At the r2SCAN meta-GGA level, monoclinic lanthanum fluoride molybdate (LaMoO₄F) (No. 14) shows a unit cell volume (Z = 4) of 449.1 Å³.
At the HSE06+D3 level, hexagonal indium monotelluride (InTe) (No. 194) shows a unit cell volume of 271.5 Å³, a number of formula units Z of 4 and a volume per atom of 33.94 Å³.
According to r2SCAN meta-GGA, tetragonal CuMg₂Sn (No. 123) has a unit cell volume of 77.09 Å³ and a number of formula units Z of 1.
At the SevenNet-0 (machine-learned potential) level, GaSn (R-3m) (remark: doubtful: it relaxed to a cell whose proportions differ from the given one's by over 8%) shows a unit cell volume (hexagonal axes, Z = 3) of 145.6 Å³.
At the EAM (force field) level, FeNi3 (Fmmm) shows a unit cell volume of 355.0 Å³ and a number of atoms in the cell of 32.
According to vdW-DF-cx, monoclinic Sn₂YZr (No. 6) has a unit cell volume of 98.04 Å³, a number of formula units Z of 1 and a volume per atom of 24.51 Å³.
According to DFT-LDA, cubic CoGaRuZr (No. 216) has a unit cell volume (Z = 4) of 221.9 Å³.
At the r2SCAN+rVV10 level, rhombohedral Bi₂GeSe₄ (No. 166) shows a unit cell volume (hexagonal axes, 21 atoms) of 567.2 Å³.
At the r2SCAN+rVV10 level, orthorhombic SSb₃Sc₄ (No. 65) shows a unit cell volume of 372.0 Å³ and a number of formula units Z of 2.
At the r2SCAN meta-GGA level, orthorhombic Al₅AuBaPt (No. 44) shows a unit cell volume (16 atoms) of 322.1 Å³.
At the r2SCAN+rVV10 level, monoclinic Au₂H₆N₂Sr (No. 12) shows a unit cell volume (22 atoms) of 287.8 Å³.
At the PBE+D3(BJ) level, Au5HI4 (I4/mmm) shows a unit cell volume of 610.1 Å³, a number of formula units Z of 2 and a volume per atom of 30.50 Å³.
At the r2SCAN meta-GGA level, monoclinic Al₄Ga₃InSb₈ (No. 5) shows a unit cell volume of 959.1 Å³ and a number of formula units Z of 2.
According to SevenNet-0 (machine-learned potential), rhombohedral In₃Se₂ (No. 166) has a unit cell volume (hexagonal axes, Z = 3) of 428.2 Å³.
According to GGA-PBEsol, hexagonal CdHfO₆Sc₂ (No. 187) has a unit cell volume (Z = 1) of 131.5 Å³.
At the GFN1-xTB (tight binding) level, GaP (Pa-3) shows a unit cell volume (16 atoms) of 335.4 Å³.
At the r2SCAN meta-GGA level, Ti6GaPb (P-6m2) shows a unit cell volume (Z = 1) of 138.8 Å³.
At the r2SCAN meta-GGA level, monoclinic CdSe₄V₂ (No. 12) shows a unit cell volume of 281.5 Å³ and a number of atoms in the cell of 14.
According to r2SCAN meta-GGA, orthorhombic HgTeY₂ (No. 63) has a unit cell volume (Z = 4) of 446.9 Å³.
According to GGA-PBEsol, rhombohedral LiNaNbO₆Ta (No. 146) has a unit cell volume (hexagonal axes) of 340.3 Å³ and a number of formula units Z of 3.
According to r2SCAN meta-GGA, monoclinic AlGaN₂ (No. 8) has a unit cell volume of 174.5 Å³ and a number of formula units Z of 4.
At the MACE-MPA-0 (machine-learned potential) level, Ga5PAs2Sb2 (Cm) shows a unit cell volume (20 atoms) of 506.1 Å³ and a volume per atom of 25.30 Å³.
At the AM05 level, Mg2ZnCdPt2O8 (Imm2) shows a unit cell volume of 325.9 Å³ and a number of formula units Z of 2.
At the r2SCAN meta-GGA level, orthorhombic La₃NiPt₂Sn₂Zn (No. 38) shows a unit cell volume of 407.7 Å³, a number of formula units Z of 2 and a volume per atom of 22.65 Å³.